First-principles data

monoclinic PtCu$_6$O$_8$ in C2/m by HSE06 => net magnetic moment 0.00 μB/formula unit
Ca2Fe2O5 in Pnma by LAK (remark: in its own antiferromagnetic order) => magnetic moment 0.00 μB per formula unit
triclinic Tl$_2$Co(H$_2$P$_2$O$_7$)$_2$·2H$_2$O in P$\bar{1}$ by r2SCAN+U => magnetic moment per formula unit 3.00 μB
Ni2AsPO8 in Imm2 by r2SCAN (remark: another spin order may be lower) => total spin moment 2.00 μB per formula unit
monoclinic Cu$_3$Ga$_7$Al$_4$N$_4$H$_{12}$Te$_2$Se$_{16}$ in C2 by rev-vdW-DF2 => net magnetic moment 0.00 μB per formula unit
gamma-CuBr in F$\bar{4}$3m by r2SCAN+rVV10 => net moment per formula unit 0.00 μB
isokite (CaMgPO$_4$F) by r2SCAN => magnetic moment 0.00 μB per formula unit
tetragonal Al$_2$CuCo$_3$ in P4mm by r2SCAN (remark: another spin order may be lower) => total spin moment 3.82 μB per formula unit
tetragonal MnCs$_2$Cl$_4$ in I4/mmm by r2SCAN+U+rVV10 => magnetic moment per formula unit 0.00 μB
rhombohedral Sn$_3$Pt$_4$As$_2$Se$_3$ in R3 by r2SCAN => magnetic moment 0.00 μB per formula unit
monoclinic ZnO$_2$H$_2$ in P2$_1$/c by r2SCAN+rVV10 => total magnetic moment per formula unit 0.00 μB
rock salt CsI by r2SCAN => magnetic moment per formula unit 0.00 μB
tetragonal Os$_5$Ba$_3$O$_{15}$ in P4/mbm by r2SCAN => net moment 0.00 μB/formula unit
Mg2Zr2Ti in I4/mmm by r2SCAN => magnetic moment 0.00 μB per formula unit
tetragonal Ni$_{12}$Co$_3$Mn in P4/mmm by HISS (remark: another spin order may be lower) => magnetic moment 18.95 μB per formula unit
tetragonal AlMo$_2$Ge$_3$ in P4mm by r2SCAN => total magnetic moment per formula unit 0.00 μB
hexagonal CuRu$_2$Co in P$\bar{6}$m2 by r2SCAN (remark: another spin order may be lower) => total magnetic moment 1.53 μB/formula unit
triclinic CuPbF$_6$ in P$\bar{1}$ by r2SCAN => magnetic moment 1.00 μB/formula unit
rhombohedral Ga$_{12}$ZnO$_{19}$ in R$\bar{3}$ by r2SCAN => net magnetic moment 0.00 μB per formula unit
monoclinic HfFeNaTe$_4$ in Cm by PBEsol (remark: another spin order may be lower) => total magnetic moment 0.52 μB per formula unit
cubic PtPrSb in F$\bar{4}$3m by r2SCAN (remark: 4f moments left out) => magnetic moment 0.00 μB/formula unit
orthorhombic CuCs$_2$As in Cmcm by r2SCAN => magnetic moment 0.00 μB per formula unit
orthorhombic GaMn$_5$ in Cmmm by PBEsol (remark: other calculations of this phase find no net moment) => M$_{tot}$ per f.u. 3.41 μB
WBO4 in Amm2 by r2SCAN+U => magnetic moment per formula unit 0.00 μB